Computed values

According to r²SCAN, the 193Ir Mössbauer parameters of Ta7Ir6B8 (space group P6/m) has an isomer shift at Ir nuclei with respect to a metallic Ir absorber of 0.38 mm/s.
According to r²SCAN, the 193Ir Mössbauer parameters of CaGeIrO6 (space group P-31c) has an isomer shift at Ir nuclei with respect to a metallic Ir absorber of 0.86 mm/s.
At the r²SCAN level, the 193Ir Mössbauer parameters of Sc2IrAuGa4 (space group Amm2) shows an isomer shift at Ir nuclei with respect to a metallic Ir absorber of 0.19 mm/s.
At the r²SCAN level, the 193Ir Mössbauer parameters of Hf3MnIr2 (space group P4/mmm) shows an isomer shift at Ir nuclei with respect to a metallic Ir absorber of 1.42 mm/s.
According to r²SCAN, the 193Ir Mössbauer parameters of CaMnIrP2 (space group I-4m2) has an isomer shift at Ir nuclei with respect to a metallic Ir absorber of -0.64 mm/s.
According to r²SCAN, the 193Ir Mössbauer spectrum of TaNiIrZn (space group F-43m) has an isomer shift at Ir nuclei with respect to a metallic Ir absorber of 1.36 mm/s.
According to r²SCAN, the 193Ir Mössbauer parameters of Rh2IrIn4 (space group R-3m) has an isomer shift at Ir nuclei with respect to a metallic Ir absorber of -1.74 mm/s.
According to r²SCAN, the 193Ir Mössbauer spectrum of ScIr3Ge7 (space group R-3c) has an isomer shift at Ir nuclei with respect to a metallic Ir absorber of -0.22 mm/s.
At the r²SCAN level, the 193Ir Mössbauer parameters of Na3Cd2IrO6 (space group C2/m) shows an isomer shift at Ir nuclei with respect to a metallic Ir absorber of -0.09 mm/s.
At the r²SCAN level, the 193Ir Mössbauer spectrum of Zr2Rh5Ir (space group Pbam) shows an isomer shift at Ir nuclei with respect to a metallic Ir absorber of 1.01 mm/s.
According to r²SCAN, the 193Ir Mössbauer parameters of VFeIr2 (space group P4/mmm) has an isomer shift at Ir nuclei with respect to a metallic Ir absorber of 0.96 mm/s.
At the r²SCAN level, the 193Ir Mössbauer parameters of Ti5Co4Ir (space group P4/mmm) shows an isomer shift at Ir nuclei with respect to a metallic Ir absorber of 1.37 mm/s.